## CuCaP2O7 in P21/c, monoclinic
r²SCAN+U results
closest P–O contact distance: 1.50 Å
closest Cu–O contact distance: 1.93 Å
closest Ca–O contact distance: 2.40 Å

## BiCa4I5 in C2/m, monoclinic
r²SCAN+rVV10 results
b-axis hole effective mass: 0.24 m_e
m* of holes at 12° from the c-axis: 4.9 m_e
hole mass 12° off the bc-plane normal: 9.5 m_e

## RuMgLaBaO6 in R3, rhombohedral
r²SCAN+rVV10 results
formation energy from the elements: -2.72 eV per atom

## LiFeVP2O8F2 in P1, triclinic
r²SCAN+U shifted to the HSE06 gap results
principal refractive index at 589 nm (axis inclined 54° to c): 1.74
index of refraction at 589 nm along a principal axis tilted 26° from b: 1.84
index of refraction at 38° to the a-axis for a wavelength of 589 nm: 2.08

## Ni4PtFe3 in I4/mmm, tetragonal, neutral V(Pt) defect, 32-atom simulation cell, with respect to the elemental phases
MACE-MPA-0 (machine-learned potential) results
energy of formation: 2.36 eV

## HfZr3Ti3In in P-6m2, 1 + 1 superlattice
WC results
remark: doubtful: it includes the strain energy of another functional's geometry
formation energy from the elements: 0.00 eV per atom

## Cu3InTe4 in P-4m2
Boltzmann equation in r²SCAN+rVV10 results
fractional contribution of intermode tunnelling to κph at T = 300 K from the phonon Boltzmann equation in r2SCAN: 1.08 %
r2SCAN+vdW average phonon linewidth-to-frequency ratio at 300 K: 1.4 %

## Zn2Ga5 in R-3m
r2SCAN meta-GGA results
Zn–Zn nearest-neighbor distance: 2.51 Å
closest Zn–Ga contact distance: 2.62 Å
Ga–Ga nearest-neighbor distance: 2.68 Å